DFT results

compound  symmetry  case  theory  drift mobility at 300 K (a) [cm²/(V s)]  drift mobility at 300 K (c) [cm²/(V s)]
CuAu-ordered Ga<sub>0.5</sub>Al<sub>0.5</sub>As  P-4m2, No. 115  electrons as charge carriers  PBEsol on HSE06 bands with spin–orbit coupling  1600  1700
beta-Si3N4  P63/m  electrons  PBEsol on HSE06 bands  110  420